Calculated properties

| Formula | Space group | Method | Result |
|---|---|---|---|
| NbBaKS$_{4}$ | Pnma | r²SCAN+rVV10 | abs(C$_{Q}$) for Ba 42.4 MHz; highest-frequency Ba NQR line 24.3 MHz; EFG V$_{zz}$ (Nb) -1.64 ×10²¹ V/m²; EFG asymmetry parameter η at the Nb site 0.90; abs(C$_{Q}$) for Nb 12.7 MHz; highest-frequency Nb NQR line 1.96 MHz |
| Zn$_{8}$Fe | Immm | r2SCAN | saturation magnetization 0.23 T; electron spin polarisation at ε$_{F}$ -31 % |
| AgLi$_{2}$Rb$_{3}$F$_{9}$ | P$\bar{3}$m1 | r2SCAN | average Bader charge of Rb 0.91 e; average Bader charge of Li 0.92 e; average Bader charge of Ag 1.73 e; average Bader charge of F -0.70 e |
| MnTi$_{4}$ | I4/m | AM05 | density of electronic states g(E) within roughly 0.2 eV on either side of the Fermi level 1.228 states/eV per atom |